First-principles data

## P8O17 [Pm, No. 6]
r2SCAN+rVV10 results
net magnetic moment μ: 0.00 μB per atom

## Ni3Ti3BP2 [P-62m, No. 189]
r2SCAN meta-GGA results
elastic shear modulus: 119 GPa
Young modulus: 300 GPa

## Hf2CrInSe6 [R-3, No. 148]
r2SCAN meta-GGA results
remark: the magnetic order is undecided
max. atomic moment: 2.91 μ_B
magnetization: 0.12 T
E(lowest non-FM order) − E(FM): 0.0 meV per magnetic atom

## rock-salt LuS [Fm-3m]
isotropic Eliashberg theory in PBEsol results
isotropic Migdal–Eliashberg critical temperature: 3.1 K

## KBSe2 [Fddd, No. 70]
r2SCAN+rVV10 results
crystallographic density Dx: 3.50 g/cc
E_compound − E_competing phases: 46 meV atom⁻¹
cohesion energy: 3.87 eV/atom

## V2O5 [I41]
DFT (PBE) results
formation enthalpy: -2.31 eV/atom
experiment: V2O5 (Pmmn): formation enthalpy = -373 kcal/mol (298 K)

## NbBaCsO4 [P-3m1, No. 164]
DFT (PBE) results
crystallographic density Dx: 4.83 g/cc
E_compound − E_competing phases: -34 meV atom⁻¹
cohesion energy: 5.76 eV/atom

## Na2GeN2 [Ibam, No. 72]
HSE06 hybrid DFT results
formation enthalpy: -0.13 eV/atom